FeBa2SbO6 (space group Fm-3m, no. 225) was studied in r2SCAN+U shifted to the HSE06 gap, where its direct absorption edge (α = 10 μm⁻¹) equals 3.77 eV, its direct-transition absorption coefficient α(589 nm) equals 0.00 per μm and its ideal solar conversion efficiency of a 0.5 micron thick PV cell without phonon-assisted absorption equals 1.0 %.
Within r2SCAN shifted to the HSE06 gap, Cd4Na3KF12 (space group Im-3, no. 204) is found to have a direct absorption edge (α = 10 μm⁻¹) of 7.07 eV, a direct-transition absorption coefficient α(589 nm) of 0.00 per μm and an ideal solar conversion efficiency of a 0.5 micron thick PV cell without phonon-assisted absorption of 0.0 %.
Sn3MnBa4O12 (space group Im-3m, no. 229) was studied in r2SCAN+U shifted to the HSE06 gap, where its direct absorption edge (α = 10 μm⁻¹) equals 3.27 eV, its direct-transition absorption coefficient α(589 nm) equals 0.00 per μm and its ideal solar conversion efficiency of a 0.5 micron thick PV cell without phonon-assisted absorption equals 4.0 %.
Within r2SCAN shifted to the HSE06 gap, Cu2C2N3H2Br2 (space group C2/c, no. 15) is found to have a direct absorption edge (α = 10 μm⁻¹) of 1.71 eV.
Cs2NaNdBr6 (space group Fm-3m) was studied in r2SCAN+rVV10 shifted to the HSE06 gap, where its direct absorption edge (α = 10 μm⁻¹) equals 5.60 eV, its direct-transition absorption coefficient α(589 nm) equals 0.00 per μm and its ideal solar conversion efficiency of a 0.5 micron thick PV cell without phonon-assisted absorption equals 0.0 %.
Cr3Co3Te2O16 (space group Cm, no. 8) was studied in r2SCAN+U shifted to the HSE06 gap, where its direct absorption edge (α = 10 μm⁻¹) equals 1.68 eV and its direct-transition absorption coefficient α(589 nm) equals 6.9 per μm.
ScAuBa2O6 (space group Fm-3m, no. 225) was studied in r2SCAN shifted to the HSE06 gap, where its direct absorption edge (α = 10 μm⁻¹) equals 3.31 eV, its direct-transition absorption coefficient α(589 nm) equals 0.00 per μm and its ideal solar conversion efficiency of a 0.5 micron thick PV cell without phonon-assisted absorption equals 4.3 %.
Fr2RbEuF6 (space group Fm-3m) was studied in r2SCAN shifted to the HSE06 gap, where its direct absorption edge (α = 10 μm⁻¹) equals 8.30 eV, its direct-transition absorption coefficient α(589 nm) equals 0.00 per μm and its ideal solar conversion efficiency of a 0.5 micron thick PV cell without phonon-assisted absorption equals 0.0 %.